Crystal & Space group & System & Functional & Remark & Result \\
\hline
Cd2Hg3S3Se2 & Imm2, no. 44 & +2.4% (001) biaxial strain & HSE & - & cell volume per atom 27.5 A^3/atom \\
Si3As4 & Fd-3m, no. 227 & - & r²SCAN & - & cell volume per atom 19.8 A^3/atom \\
SrTlO2Br & P2_1/m, no. 11 & - & MACE-MPA-0 (machine-learned potential) & without LO-TO splitting & highest optical phonon frequency at Γ 546 cm^-1 \\
FrNiO2 & C2/m & - & r2SCAN+U & - & energy above the convex hull 0.0 meV atom⁻¹; density ρ 5.67 g/cm3; heat of formation with spin-orbit effects included -1.192 eV/atom \\